Computed values

With r²SCAN, we obtain for the (105) face of CuSmP₂ (I4/mmm, #139) (terminated by P over Cu) a WF of 4.42 eV. Calculations on InGa3BSb5 (R3m) with r²SCAN yield a lowest ω_opt(Γ) (< 0 if imaginary) of 31.00 1/cm. Calculations on Mo₂InNaO₈ (P-1, #2) with r²SCAN yield a calculated bandgap of 4.19 eV. Calculations on BaMnGaF7 (C2/c) with r2SCAN+U yield an average on-site harmonic force constant for barium of 90 N/m, an average on-site harmonic force constant for manganese of 148 N/m, an average on-site harmonic force constant for gallium of 383 N/m and an average on-site harmonic force constant for fluorine of 114 N/m. With r2SCAN+rVV10 and r2SCAN, we obtain for InAgTeSe (Cc, #9) a piezoelectric stress coefficient e_33 maximized over crystal orientation of 0.20 C m⁻², a maximum longitudinal piezoelectric strain coefficient of 5.2 pC/N, a max. piezo charge constant d (shear mode) of 10.8 pC/N, a magnitude of the hydrostatic piezoelectric coefficient d_h of 0.6 pC/N, a largest longitudinal open-circuit electric field per unit uniaxial stress of 48.7 mV m/N and a maximum piezoelectric coupling k² for the thickness mode of 0.5 %. With r²SCAN, we obtain for CuZr₃Y₃Te₂ (P-62m, #189) (remark: metallic, and in good metals electrons carry most of the heat) a Pugh's ductility index (B/G) of 1.56, a v_l of 4.76 km s⁻¹, a transverse sound velocity of 2.80 km s⁻¹, an average elastic wave velocity v_m of 3.10 km s⁻¹, a θ_D of 318 K and a theoretical minimum κ_L of 0.68 W m-1 K-1. With r2SCAN+rVV10, we obtain for La₆As₃Se₂S (C2/m, #12) a 5d orbital population per La atom (occupied states) of 2.0, a 4f orbital population per La atom (occupied states) of 0.2, a centroid of the occupied La 4f PDOS (E_F = 0) of -2.36 eV, a 4s orbital population per As atom (occupied states) of 1.5, a centroid of the occupied As 4s PDOS (E_F = 0) of -10.56 eV and a 4p orbital population per As atom (occupied states) of 3.7. Calculations on wolframite-type manganese molybdate with PBE (remark: in its own antiferromagnetic order) yield a net magnetization of 0.00 μB/atom. With r²SCAN, we obtain for InHf₃ (Pm-3m, #221) a temperature coefficient of resistance (TCR) at 300 K of 0.35 % per K, a 77 K resistivity of 6.6 uOhm cm, a lowest 8 nm nanowire resistivity among the three axes at 300 K of 52 uOhm cm, a current-weighted MFP at 300 K of 4.6 nm, a τ_Drude (300 K) of 11 fs and a κ_e (Wiedemann–Franz, 300 K) of 21 W m-1 K-1. Calculations on hole carriers in NaBS₂ (sodium metathioborate) (R-3c, #167) with r2SCAN with spin–orbit coupling yield a highest power factor normalised by the relaxation time at 300 K with a Seebeck coefficient of magnitude no less than 100 microvolts per K of 7.2 ×10¹⁰ W/(m K² s). Calculations on Pd₂LaBa (P2₁/m, #11) with r²SCAN yield a Ba 5d PDOS at E_F (states/eV/Ba atom) of 0.72, a La 5d PDOS at E_F (states/eV/La atom) of 0.93, a La 4f PDOS at E_F (states/eV/La atom) of 0.068 and a Pd 4d PDOS at E_F (states/eV/Pd atom) of 0.086. Calculations on K2ReBr4F2 (C2/m) with r2SCAN+rVV10 yield an electric field gradient V_zz at F of 10.5 ×10²¹ V/m² and a η_Q(F) of 0.01. With r2SCAN+rVV10, we obtain for C₁₅H₁₅FN₄O₄ (P-1, #2) an enthalpy of formation of -0.33 eV/atom. With r²SCAN, we obtain for HfScSi₂ (Amm2, #38) a reflectivity (450 nm) of 48 %, a reflectivity (550 nm) of 44 %, a reflectivity (633 nm) of 46 % and a reflectivity (650 nm) of 46 %. Calculations on MnSc₂GeSi (C2/m, #12) with r²SCAN yield a highest magnon speed of 67 km s⁻¹. With PBEsol, we obtain for an Ag-on-Cu substitution (Ag_Cu) in CuLaCa₂ (P4mm, #99) (1 in 8) a DOS within ~0.4 eV of E_F of 1.147 states/eV per atom.